Calculated properties

UOBr₄ in I4/m, tetragonal; r2SCAN+rVV10; effective electron mass in the c direction: 22 m_0
Rb2Cu(H2P2O7)2·2H2O in P-1; r2SCAN+U; mean Rb Bader volume: 27.0 Å^3; mean Cu Bader volume: 9.2 Å^3; mean H Bader volume: 1.6 Å^3; mean P Bader volume: 2.9 Å^3; mean O Bader volume: 17.4 Å^3
HgIBr in Cmc2₁, orthorhombic; r2SCAN+rVV10; bulk modulus: 12 GPa
Co₂Ni₈Zn in C2/m, monoclinic; HISS; computed bandgap: 0.00 eV
ScPtZn in Cmcm, orthorhombic; phonons alone in r2SCAN, at 300 K; electronic mean free path ℓ at T = 300 K calculated with r²SCAN: 9.8 nm
ScPtPd₂ in P4/mmm, tetragonal, external pressure of 10 GPa; DFT-r2SCAN; cell volume per atom: 14.9 A^3/atom
La₂Cr₃O₁₂ in Fddd, orthorhombic; DFT-r2SCAN; average Bader charge of La: 2.29 e; average Bader charge of Cr: 2.20 e; average Bader charge of O: -0.93 e
Fm-3m Al(100) on P3121 Te(10-10); r2SCAN+rVV10 (remark: this method failed a lab check: work of separation); separation work: 1.04 J m⁻²